First-principles data

Ca2Ag2F7 (space group C2/m); DFT (r2SCAN); energy above the convex hull: 107 meV/atom; cohesion energy: 4.25 eV/atom; D(EF): 0.26 per eV per atom; Sommerfeld parameter γ from the bare DOS at EF: 6.7 mJ/(mol K²); density: 4.35 g cm⁻³
intermetallic RhPt3In (space group #63); DFT (r2SCAN); energy above the convex hull: 59 meV/atom; cohesion energy: 5.26 eV/atom; D(EF): 0.70 per eV per atom; Sommerfeld parameter γ from the bare DOS at EF: 8.25 mJ/(mol K²); density: 16.93 g cm⁻³; ΔEf with SOC: -0.272 eV/atom
CrCoP2 (chromium cobalt phosphide) (space group #26); DFT (r2SCAN); energy above the convex hull: 33 meV/atom; cohesion energy: 4.26 eV/atom; D(EF): 0.37 per eV per atom; Sommerfeld parameter γ from the bare DOS at EF: 3.48 mJ/(mol K²); density: 5.99 g cm⁻³
Ca2AuZn4Ge3 (space group P-4m2); DFT (r2SCAN); energy above the convex hull: 26 meV/atom; cohesion energy: 2.94 eV/atom; D(EF): 0.23 per eV per atom; Sommerfeld parameter γ from the bare DOS at EF: 5.5 mJ/(mol K²); density: 6.62 g cm⁻³; ΔEf with SOC: -0.430 eV/atom
Y5Ir4Si14 (yttrium iridium silicide) (space group #14); DFT (r2SCAN); energy above the convex hull: 0.0 meV/atom; cohesion energy: 5.79 eV/atom; D(EF): 0.34 per eV per atom; Sommerfeld parameter γ from the bare DOS at EF: 18.2 mJ/(mol K²); density: 6.69 g cm⁻³; ΔEf with SOC: -0.805 eV/atom
FeCoP2 (space group Pmc21); DFT (r2SCAN); energy above the convex hull: 4 meV/atom; cohesion energy: 4.52 eV/atom; D(EF): 0.17 per eV per atom; Sommerfeld parameter γ from the bare DOS at EF: 1.56 mJ/(mol K²); density: 6.54 g cm⁻³
intermetallic SrNi3Cu9 (space group #12); DFT (r2SCAN); energy above the convex hull: 53 meV/atom; cohesion energy: 3.90 eV/atom; D(EF): 0.42 per eV per atom; Sommerfeld parameter γ from the bare DOS at EF: 12.7 mJ/(mol K²); density: 8.20 g cm⁻³
CsHgCo2Br8 (space group R-3); r²SCAN+U+rVV10; energy above the convex hull: 95 meV/atom; D(EF): 0.89 per eV per atom; Sommerfeld parameter γ from the bare DOS at EF: 25.2 mJ/(mol K²); density: 4.93 g cm⁻³; ΔEf with SOC: -0.744 eV/atom
Cs5Au2Po (space group I4/mcm); DFT (r2SCAN); energy above the convex hull: 4 meV/atom; cohesion energy: 2.16 eV/atom; D(EF): 0.68 per eV per atom; Sommerfeld parameter γ from the bare DOS at EF: 12.80 mJ/(mol K²); density: 5.31 g cm⁻³; ΔEf with SOC: -0.564 eV/atom
Dy2PdGe6 (space group Cmce); DFT (r2SCAN); energy above the convex hull: 0.0 meV/atom; D(EF): 0.18 per eV per atom; Sommerfeld parameter γ from the bare DOS at EF: 3.96 mJ/(mol K²); density: 8.13 g cm⁻³
PdInGe (palladium indium germanide) (space group #216); DFT (r2SCAN); energy above the convex hull: 100 meV/atom; cohesion energy: 3.76 eV/atom; D(EF): 0.32 per eV per atom; Sommerfeld parameter γ from the bare DOS at EF: 2.25 mJ/(mol K²); density: 8.16 g cm⁻³
YNiGe2 (space group Cmcm); DFT (r2SCAN); energy above the convex hull: 0.0 meV/atom; cohesion energy: 4.88 eV/atom; D(EF): 0.40 per eV per atom; Sommerfeld parameter γ from the bare DOS at EF: 3.72 mJ/(mol K²); density: 6.91 g cm⁻³
intermetallic Ti6PdPt (space group #200); DFT (r2SCAN); energy above the convex hull: 2 meV/atom; cohesion energy: 5.25 eV/atom; D(EF): 0.79 per eV per atom; Sommerfeld parameter γ from the bare DOS at EF: 14.88 mJ/(mol K²); density: 7.62 g cm⁻³; ΔEf with SOC: -0.520 eV/atom
intermetallic Zr5MnRu4 (space group #123); DFT (r2SCAN); energy above the convex hull: 32 meV/atom; cohesion energy: 6.26 eV/atom; D(EF): 0.51 per eV per atom; Sommerfeld parameter γ from the bare DOS at EF: 12.0 mJ/(mol K²); density: 8.65 g cm⁻³
La4AgSnO (lanthanum silver tin oxide) (space group #63); DFT (r2SCAN); energy above the convex hull: 63 meV/atom; cohesion energy: 4.74 eV/atom; D(EF): 0.49 per eV per atom; Sommerfeld parameter γ from the bare DOS at EF: 8.05 mJ/(mol K²); density: 6.53 g cm⁻³; ΔEf with SOC: -1.215 eV/atom
intermetallic Ca3CuGa2 (space group #62); DFT (r2SCAN); energy above the convex hull: 37 meV/atom; cohesion energy: 3.01 eV/atom; D(EF): 0.60 per eV per atom; Sommerfeld parameter γ from the bare DOS at EF: 8.52 mJ/(mol K²); density: 3.54 g cm⁻³
intermetallic Nd4MgIr (space group #216); DFT (r2SCAN) (remark: 4f levels left out); energy above the convex hull: 0.0 meV/atom; D(EF): 0.73 per eV per atom; Sommerfeld parameter γ from the bare DOS at EF: 10.32 mJ/(mol K²); density: 7.42 g cm⁻³; ΔEf with SOC: -0.411 eV/atom
Cu2ZnMnS4 (copper zinc manganese sulfide) (space group #121); DFT (r2SCAN); energy above the convex hull: 33 meV/atom; cohesion energy: 3.68 eV/atom; D(EF): 0.34 per eV per atom; Sommerfeld parameter γ from the bare DOS at EF: 6.48 mJ/(mol K²); density: 4.20 g cm⁻³
intermetallic TaPd2Pt8 (space group #12); DFT (r2SCAN); energy above the convex hull: 10 meV/atom; cohesion energy: 5.96 eV/atom; D(EF): 1.02 per eV per atom; Sommerfeld parameter γ from the bare DOS at EF: 26.4 mJ/(mol K²); density: 19.21 g cm⁻³; ΔEf with SOC: -0.344 eV/atom
intermetallic NbCo2Pd (space group #123); DFT (r2SCAN); energy above the convex hull: 117 meV/atom; cohesion energy: 5.07 eV/atom; D(EF): 0.30 per eV per atom; Sommerfeld parameter γ from the bare DOS at EF: 2.80 mJ/(mol K²); density: 10.09 g cm⁻³
Gd3N2S (space group #164); DFT (r2SCAN); energy above the convex hull: 0.0 meV/atom; cohesion energy: 6.05 eV/atom; D(EF): 0.19 per eV per atom; Sommerfeld parameter γ from the bare DOS at EF: 2.76 mJ/(mol K²); density: 8.47 g cm⁻³
V6SnGe (vanadium tin germanide) (space group #38); DFT (r2SCAN); energy above the convex hull: 78 meV/atom; cohesion energy: 4.58 eV/atom; D(EF): 0.73 per eV per atom; Sommerfeld parameter γ from the bare DOS at EF: 13.76 mJ/(mol K²); density: 7.13 g cm⁻³; ΔEf with SOC: -0.188 eV/atom
Y6AuC3 (yttrium gold carbide) (space group #11); DFT (r2SCAN); energy above the convex hull: 50 meV/atom; cohesion energy: 5.58 eV/atom; D(EF): 0.54 per eV per atom; Sommerfeld parameter γ from the bare DOS at EF: 12.6 mJ/(mol K²); density: 5.96 g cm⁻³; ΔEf with SOC: -0.492 eV/atom
V5Ge3 (vanadium germanide) (space group #193); DFT (r2SCAN); energy above the convex hull: 39 meV/atom; cohesion energy: 4.76 eV/atom; D(EF): 0.69 per eV per atom; Sommerfeld parameter γ from the bare DOS at EF: 12.96 mJ/(mol K²); density: 6.85 g cm⁻³
intermetallic ScCoAl4 (space group #51); DFT (r2SCAN); energy above the convex hull: 66 meV/atom; cohesion energy: 4.31 eV/atom; D(EF): 0.33 per eV per atom; Sommerfeld parameter γ from the bare DOS at EF: 4.68 mJ/(mol K²); density: 3.70 g cm⁻³
Cu3S2F2 (space group P21/c); DFT (r2SCAN); energy above the convex hull: 119 meV/atom; cohesion energy: 3.60 eV/atom; D(EF): 0.17 per eV per atom; Sommerfeld parameter γ from the bare DOS at EF: 2.80 mJ/(mol K²); density: 4.48 g cm⁻³
intermetallic Ag4In (space group #43); DFT (r2SCAN); energy above the convex hull: 17 meV/atom; cohesion energy: 2.80 eV/atom; D(EF): 0.25 per eV per atom; Sommerfeld parameter γ from the bare DOS at EF: 2.90 mJ/(mol K²); density: 9.95 g cm⁻³
Ag2Mg2F7 (silver magnesium fluoride) (space group #227); DFT (r2SCAN); energy above the convex hull: 15 meV/atom; cohesion energy: 4.05 eV/atom; D(EF): 0.22 per eV per atom; Sommerfeld parameter γ from the bare DOS at EF: 5.7 mJ/(mol K²); density: 4.88 g cm⁻³
Zr2S3 (zirconium sulfide) (space group #12); DFT (r2SCAN); energy above the convex hull: 0.0 meV/atom; cohesion energy: 5.92 eV/atom; D(EF): 0.47 per eV per atom; Sommerfeld parameter γ from the bare DOS at EF: 5.50 mJ/(mol K²); density: 4.51 g cm⁻³ [measured: Zr2S3 (cubic): density = 4.29 g/cm³ (theoretical density)]
NiSc6Se5 (nickel scandium selenide) (space group #12); DFT (r2SCAN); energy above the convex hull: 0.0 meV/atom; cohesion energy: 5.08 eV/atom; D(EF): 0.23 per eV per atom; Sommerfeld parameter γ from the bare DOS at EF: 6.6 mJ/(mol K²); density: 4.90 g cm⁻³
intermetallic MoFe3Ir12 (space group #123); DFT (r2SCAN); energy above the convex hull: 15 meV/atom; cohesion energy: 6.73 eV/atom; D(EF): 0.78 per eV per atom; Sommerfeld parameter γ from the bare DOS at EF: 29.4 mJ/(mol K²); density: 19.09 g cm⁻³; ΔEf with SOC: -0.163 eV/atom
Ti6Si2P (space group #189); DFT (r2SCAN); energy above the convex hull: 0.0 meV/atom; cohesion energy: 5.43 eV/atom; D(EF): 0.34 per eV per atom; Sommerfeld parameter γ from the bare DOS at EF: 7.20 mJ/(mol K²); density: 4.52 g cm⁻³